{"formula": "MoRh5", "sg": "Cmmm, #65", "xc": "SevenNet-l3i5 (machine-learned potential)", "remark": "without LO-TO splitting", "highest-frequency Γ mode without LO–TO splitting [cm^-1]": 199}
{"formula": "Sc3Cu2Zn7", "sg": "R-3m", "xc": "r²SCAN", "product of resistivity and electron mean free path along the least favourable axis [×10⁻¹⁶ Ω m²]": 12.7}
{"formula": "Mn2PdCl8", "sg": "C2/m", "xc": "HSE06", "maximum absolute site-projected moment within Mn spheres [μ_B]": 3.68}
{"formula": "DyV2O4", "sg": "I4_1md, #109", "xc": "r2SCAN+U", "remark": "4f moments left out", "highest magnetic moment on any atom [μ_B]": 1.86, "saturation magnetization [T]": 0.00, "energetic preference for ferromagnetism over the lowest-lying alternative ordering [meV per magnetic atom]": -36}
{"formula": "TiSnO4", "sg": "I4_1md, #109", "case": "substitutional Al impurity at the Ti site", "xc": "DD-RSH-CAM", "remark": "further charges may be stable", "acceptor ionization energy (0/-1) [eV]": 1.33, "(0/-1) acceptor level below the conduction band [eV]": 3.22}
{"formula": "Ti3V2Ga3", "sg": "Immm, #71", "xc": "r²SCAN", "formation energy per atom [eV atom⁻¹]": -0.39}
{"formula": "Hf6RuAl2", "sg": "P-62m", "xc": "r²SCAN", "abs(CQ) for Al [MHz]": 11.3, "frequency of the uppermost Al NQR line [MHz]": 3.40}
{"formula": "gadolinite (Y2Be2FeSi2O10)", "xc": "r2SCAN+U", "O 2p orbital occupancy per atom": 5.1, "normalized first moment of the occupied O 2p projected density of states about the VBM [eV]": -4.18}
{"formula": "LiH2PO4", "sg": "Pna2_1, #33", "case": "holes", "xc": "HSE06+SOC", "maximum S²σ/τ at room temperature [×10¹⁰ W/(m K² s)]": 18, "maximum S²σ/τ at 600 K [×10¹⁰ W/(m K² s)]": 25, "maximum S²σ/τ at 900 K [×10¹⁰ W/(m K² s)]": 25}
{"formula": "PtIn2Te2Se2", "sg": "P-3m1, #164", "xc": "r2SCAN+rVV10", "theoretical density [g/cm³]": 6.98, "energy above the lowest-energy combination of other phases [meV per atom]": 24, "E_coh [eV atom⁻¹]": 3.63}
{"formula": "CaCdSn", "sg": "P-62m, #189", "xc": "r²SCAN", "dip position in the reflection spectrum [nm]": 420, "reflectance at the dip minimum [%]": 55}
{"formula": "La6AlSi2", "sg": "Immm, #71", "xc": "r²SCAN", "reflectivity at 450 nm [%]": 55, "reflectivity at 550 nm [%]": 57, "reflectivity at 633 nm [%]": 57, "reflectivity at 650 nm [%]": 57}